Computed values

Compound, Symmetry, Theory, Result
Sn4SiCGe4, "P1, no. 1", GFN1-xTB (tight binding), cell volume (10 atoms) 231.5 Å³
MgHfIrGa, "F-43m, no. 216", r²SCAN, unit cell volume (Z = 4) 267.0 Å³; volume per atom 16.69 Å³
RbKMgCl4, "I4mm, no. 107", OFR2, cell volume V (Z = 2) 377.5 Å³
trigonal Y2O2S, -, r2SCAN+rVV10, volume of the conventional unit cell (Z = 1) 81.50 Å³; volume per atom 16.30 Å³
type-I clathrate K4Si23, -, RPBE, volume of the unit cell (54 atoms) 1132 Å³; volume per atom 20.97 Å³
Sc4RhCo3, "P4/mmm, no. 123", GGA-PBEsol, unit cell volume 119.6 Å³; number of formula units Z 1
cubic ZrO2, Fm-3m, GAM, unit-cell volume (Z = 4) 135.8 Å³; volume per atom 11.32 Å³
Ba3Sc2Te2O12, "Pn-3m, no. 224", r²SCAN, unit cell volume (38 atoms) 533.9 Å³
SnGeS2Se2, P1, r2SCAN+D3(BJ), cell volume V 137.4 Å³; number of formula units Z 1
Cr2MoMnO8, "Cm, no. 8", GGA-PBEsol, unit cell volume (24 atoms) 270.9 Å³
Hf6CuTe2, "P-62m, no. 189", r²SCAN, unit cell volume (9 atoms) 185.7 Å³
CsCl-type CoSi, "Pm-3m, no. 221", r2SCAN+rVV10, unit cell volume (2 atoms) 20.97 Å³